First-principles data

DFT (LDA) predicts that a Re dopant on a Mg site in antifluorite Mg$_{2}$Ge (on 1 of 16 sublattice sites) (remark: doubtful) has a substitution energy of 3.3 eV. DFT-r2SCAN gives K$_{2}$HI$_{2}$O$_{6}$Cl (Pca2$_{1}$) a field gradient Vzz (H) of 2.77 ×10²¹ V/m², a field gradient's asymmetry (H) of 0.12, a quadrupole coupling size (H) of 0.192 MHz, a highest NQR line (H) of 0.149 MHz, a field gradient Vzz (Cl) of 5.77 ×10²¹ V/m² and a field gradient's asymmetry (Cl) of 0.14. DFT-r2SCAN predicts that VCo$_{2}$Pt$_{6}$ (Fmmm) has a states at Fermi level with spin-orbit coupling of 0.61 per eV per atom and a cohesive energy with spin-orbit coupling of 5.30 eV/atom. DFT-r2SCAN predicts that CoRh$_{4}$Zn$_{2}$Sn (P4/mmm) has a volume of 14 Å³/atom. r²SCAN+rVV10 shifted to the HSE06 gap gives C$_{12}$H$_{18}$ClIrO (P-1) a refractive index at long wavelengths of 1.77, an electronic permittivity of 3.13, a refractive index at 589 nm of 1.81, a birefringence at long wavelengths of 0.160, a birefringence at 589 nm of 0.186 and a Abbe number of 30. DFT-PBEsol gives Ta$_{3}$Nb$_{5}$Pt$_{2}$ (Amm2) (+3.6% shear, axes [010] and [100]) (remark: without LO-TO splitting) a highest zone-center phonon of 236 cm-1. DFT-r2SCAN gives inverse Heusler Mn$_{2}$NiIn an interband ε2 (0.5 eV) of 43, an interband ε2 (0.75 eV) of 24, an interband ε2 (1 eV) of 18, an interband ε2 (1.25 eV) of 30, an interband ε2 (1.5 eV) of 17 and an interband ε2 (2 eV) of 13. r²SCAN+D3(BJ) gives C6Cl4S4 (P21/c) an electron effective mass of 1.44 m_e.